Simulation summary

1. C14H18Cl2N2PdS2 (P21/c): r²SCAN+rVV10 unit cell volume (78 atoms) 826.8 Å³, volume per atom 10.60 Å³
2. NaAs4O6Br (P-31m): r²SCAN+rVV10 unit cell volume (Z = 1) 199.7 Å³